Computed values

monoclinic Ca1 Cu2 Ge2 Na2 Se6 (space group C2, monoclinic) by r2SCAN+rVV10 -> volume of the unit cell (26 atoms) 626.1 Å³
tetragonal Mo3 Ru1 V4 (space group P4/mmm, tetragonal) by LDA -> cell volume 108.2 Å³, number of atoms in the cell 8, volume per atom 13.53 Å³